Calculated properties

rhombohedral Li₃GeSb₃Te₇ in R3, temperature: 600, bands: hse06, carriers: electrons, doping: 19 by strained cells' levels (r2SCAN, without spin-orbit coupling) => deformation potential constant E1 for electrons 2.0 eV
trigonal HfSe₂ in P3̄m1 by strained cells' levels (r2SCAN, without spin-orbit coupling) => deformation potential constant E1 for electrons 3.1 eV
tetragonal Ag₂InGaSe₄ in I4̄ by strained cells' levels (r2SCAN, without spin-orbit coupling) => deformation potential constant E1 for electrons 4.6 eV